* C10H10BrNS (P-1): HSE calculated band gap 3.48 eV